DFT results

Ba5W4O15 in P63/mmc / r²SCAN+rVV10 / cell volume (48 atoms): 667.7 Å³